Computed values

Sr3CaMn3TiO12 in Pma2, (110) surface by r²SCAN -> surface energy 1.3 J/m²
SrSbO3 in P21/c, (101) surface by r²SCAN (remark: perhaps lowered by a distortion) -> surface energy 0.3 J/m²
rhombohedral potassium samarium sulfide KSmS2 (0001) surface in R-3m, rhombohedral, terminated by a half layer of K over S by r2SCAN+rVV10 -> surface energy 0.7 J/m²
orthorhombic chromium nickel phosphide CrNiP (210) surface in Pnma, orthorhombic, terminated by P over Cr by r²SCAN -> surface energy 1.4 J/m²
TlSe-type thallium indium telluride (101) surface, 5.4 Å thick film by rev-vdW-DF2 (remark: doubtful: it includes the strain energy of another functional's geometry) -> surface energy 0.3 J/m²
orthorhombic Sb2Se2S (301) surface in Pnma, orthorhombic by r2SCAN+rVV10 -> surface energy 0.3 J/m²
trigonal cesium yttrium tin chloride CsYSnCl6 (11-20) surface in P312, trigonal, 10.8 Å thick film by HSE12s (remark: doubtful: it includes the strain energy of another functional's geometry) -> surface energy 0.2 J/m²
orthorhombic tantalum vanadium silicide TaV2Si6 (001) surface in C222, orthorhombic, 6.4 Å thick film by PET-OMAD-S (machine-learned potential) -> surface energy 2.2 J/m²
trigonal calcium cadmium sulfide Ca2CdS3 (01-13) surface in P-3m1, trigonal by r2SCAN+rVV10 -> surface energy 0.7 J/m²
Sc3BC3 in P4/mmm, (110) surface, 11.7 Å film by vdW-DF2 (remark: doubtful: it includes the strain energy of another functional's geometry) -> surface energy 1.1 J/m²
orthorhombic iridium zinc silicide Ir3Zn2Si (132) surface in Cmmm, orthorhombic by r²SCAN -> surface energy 1.9 J/m²
antifluorite dilithium sulfide (111) surface by r2SCAN+rVV10 -> surface energy 0.5 J/m²
K2Ca3Pt9P7 in P-6, (12-31) surface, another cut by r2SCAN+rVV10 -> surface energy 0.9 J/m²
tetragonal KAg2SbS4 (001) surface in I-42m, tetragonal by r2SCAN+rVV10 (remark: may be polar) -> surface energy 0.7 J/m²
cubic NbV2Ga intermetallic in Fm-3m, cubic, (110) slab by r²SCAN -> surface energy 2.4 J/m²
rhombohedral Mg6Zn7SnTe7Se7 (41-50) surface in R3, rhombohedral by r²SCAN -> surface energy 0.4 J/m²
orthorhombic Ca3Pd2Cu intermetallic in Pnma, orthorhombic, (100) slab by r²SCAN -> surface energy 0.8 J/m²
Sm2RhGe3 in P6/mmm, (11-21) surface by r²SCAN -> surface energy 1.2 J/m²
Na3PbTi2(CN2)6 in P-31m, (2-1-12) surface by r²SCAN -> surface energy 0.3 J/m²
beta-K2SO4-type dirubidium molybdate (011) surface by r2SCAN+rVV10 -> surface energy 0.4 J/m²
cubic vanadium indium antimonide V6InSb (201) surface in Pm-3, cubic by r²SCAN -> surface energy 2.0 J/m²
orthorhombic ThAu intermetallic in Cmcm, orthorhombic, (010) slab, terminated by Th over Au by r²SCAN -> surface energy 1.0 J/m²
tetragonal PbSn4SeTe4 (100) surface in I4/mmm, tetragonal, 8.8 Å thick film by r²SCAN -> surface energy 0.2 J/m²
MgSnP2 in I-42d, (001) surface by r²SCAN -> surface energy 0.9 J/m²